{"compound": "Fe₂Co₃Al", "space_group": "Cmmm", "method": "DFT-r2SCAN", "Fe magnetic moment [μ_B]": 3.02, "Al magnetic moment [μ_B]": -0.09}
{"compound": "TiRu₆Al₅", "space_group": "Cmmm", "method": "DFT-r2SCAN", "E_f [eV/atom]": -0.76}